{"compound": "SrLaAlO4", "space_group": "I4mm", "method": "DFT-r2SCAN", "stiffness coefficient c11 [GPa]": 267, "stiffness coefficient c12 [GPa]": 96.6, "stiffness coefficient c13 [GPa]": 116, "stiffness coefficient c33 [GPa]": 257, "stiffness coefficient c44 [GPa]": 92.6, "stiffness coefficient c66 [GPa]": 119}
{"compound": "Sr(NO2)2·H2O", "space_group": "P2_1", "method": "DFT-r2SCAN", "stiffness coefficient c46 [GPa]": -1.0}
{"compound": "NiTeO4", "space_group": "P2/m", "method": "r2SCAN+U+rVV10", "stiffness coefficient c11 [GPa]": 52.1, "stiffness coefficient c12 [GPa]": 36.6, "stiffness coefficient c13 [GPa]": 37.7, "stiffness coefficient c22 [GPa]": 350, "stiffness coefficient c23 [GPa]": 69.3, "stiffness coefficient c33 [GPa]": 217}
{"compound": "HfZr2Pd4As4", "space_group": "Pm", "method": "DFT-r2SCAN", "stiffness coefficient c11 [GPa]": 176, "stiffness coefficient c12 [GPa]": 102, "stiffness coefficient c13 [GPa]": 89.3, "stiffness coefficient c22 [GPa]": 199, "stiffness coefficient c23 [GPa]": 111, "stiffness coefficient c33 [GPa]": 245}